DFT results

Zr$_5$Sn$_2$C$_3$ (R$\bar{3}$m, no. 166) was studied in PET-OMAD-S (machine-learned potential), where its wavenumber of the lowest-lying optical phonon at the Brillouin zone centre (negative if imaginary) equals 57.40 1/cm.

Within GFN1-xTB (tight binding), In$_4$AsP$_3$ (Cm, no. 8) (at the lattice parameters of In$_4$SbP$_3$) is found to have a wavenumber of the lowest-lying optical phonon at the Brillouin zone centre (negative if imaginary) of 41.06 1/cm.

W$_5$Al (P4/mmm, no. 123) was studied in r²SCAN, where its wavenumber of the lowest-lying optical phonon at the Brillouin zone centre (negative if imaginary) equals 70.20 1/cm.

Within SevenNet-0+D3(BJ) (machine-learned potential), SrPbHf$_2$O$_6$ (Imm2, no. 44) is found to have a wavenumber of the lowest-lying optical phonon at the Brillouin zone centre (negative if imaginary) of 41.10 1/cm.

Mg$_2$CdZnSe$_4$ (Cm, no. 8) was studied in r²SCAN, where its wavenumber of the lowest-lying optical phonon at the Brillouin zone centre (negative if imaginary) equals 42.49 1/cm, its mean clamped-ion dielectric constant equals 5.188 and its directionally averaged long-wavelength refractive index equals 2.278.

palmierite-type Ba$_3$Nb$_2$O$_8$ ((10$\bar{1}$0) plane strained biaxially by -3%) was studied in r²SCAN, where its wavenumber of the lowest-lying optical phonon at the Brillouin zone centre (negative if imaginary) equals -58.07 1/cm, its mean clamped-ion dielectric constant equals 3.612 and its directionally averaged long-wavelength refractive index equals 1.901.

In$_4$Sb$_3$P (Cm, no. 8) (at the lattice parameters of In$_4$As$_3$P) was studied in PBEsol, where its wavenumber of the lowest-lying optical phonon at the Brillouin zone centre (negative if imaginary) equals -25.99 1/cm.

BeHgZn2S4 (R3m) (+1.5% uniaxial strain along [1-100], other dimensions held) was studied in r²SCAN, where its wavenumber of the lowest-lying optical phonon at the Brillouin zone centre (negative if imaginary) equals 29.09 1/cm, its mean clamped-ion dielectric constant equals 6.000 and its directionally averaged long-wavelength refractive index equals 2.450.

fluorite-type PtSn2 (Fm-3m) was studied in r²SCAN, where its wavenumber of the lowest-lying optical phonon at the Brillouin zone centre (negative if imaginary) equals 128.2 1/cm, its λ equals 0.349 and its electronic mean free path at T = 300 K equals 13.74 nm.

orthorhombic SrCuO$_2$ (external pressure of 5 GPa) was studied in PBEsol, where its wavenumber of the lowest-lying optical phonon at the Brillouin zone centre (negative if imaginary) equals 75.17 1/cm.

alpha-YC$_2$ (uniaxial ε_[110] = +2%, ε$_⊥$ = 0) was studied in CHGNet 0.3.0 (machine-learned potential), where its wavenumber of the lowest-lying optical phonon at the Brillouin zone centre (negative if imaginary) equals 62.66 1/cm.

Within PBEsol, InGa$_2$P$_3$ (Cmc2$_1$, no. 36) ((100) plane strained biaxially by +2.4%) is found to have a wavenumber of the lowest-lying optical phonon at the Brillouin zone centre (negative if imaginary) of 53.34 1/cm.